crystal  symmetry  system  functional  formation enthalpy [eV per atom]
LiTlBr4  C2/m  -  rev-vdW-DF2  -1.07
Zr₃GeCN  P3̄m1, No. 164  -  r2SCAN  -1.22
K₃PuV₂O₈  C2/m, No. 12  -  r2SCAN+U  -2.65
Sc₂NiCu  P4/mmm, No. 123  -  r2SCAN  -0.37
Cu6TaO8  I422  -  r2SCAN  -1.16
Y₃Ni₃Ir  Cmcm, No. 63  -  r2SCAN  -0.49
C₁₀H₁₄F₆N₂O₄V₂  P1̄, No. 2  -  r2SCAN+rVV10  -1.01
copper(I) thiocyanate (CuSCN)  P6₃mc, No. 186  -  r2SCAN  0.14
BeCu₂SiSe₄  I4̄2m, No. 121  -  SCAN  -0.45
hexagonal FeGe  P6/mmm  -  PBE  -0.12
Li₃OI  Pm3̄m, No. 221  -  r2SCAN  -1.72
LaYTa2O8  Cm  1 + 1 superlattice  HSE06  -3.38